{"formula": "Zr2NH2", "sg": "P-3m1", "xc": "r²SCAN", "magnetic moment [Bohr magnetons per atom]": 0.0}
{"formula": "YScSb2", "sg": "P4/mmm", "xc": "PET-OMAD-S (machine-learned potential)", "GH [GPa]": 34.98, "VRH Young's modulus [GPa]": 88.92, "largest normal-mode wavenumber at the simulation cell's Brillouin-zone center [cm^-1]": 194.6, "ΔH_mix relative to YSb (Fm-3m) and ScSb (Fm-3m) [meV atom⁻¹]": 33.82, "Poisson's ratio (Voigt–Reuss–Hill average)": 0.271, "longitudinal sound speed in the polycrystalline material [km/s]": 4.353}